DFT results

Compound	Symmetry	Theory	Remark	Result
tetragonal Au2LaGe2	I4/mmm, No. 139	r2SCAN0	-	Debye temperature 253 K
Ho6FeSb2	P-62m	r2SCAN+rVV10	metallic, and in good metals electrons carry most of the heat	Debye temperature 222 K; minimum lattice thermal conductivity 0.48 W/(m K)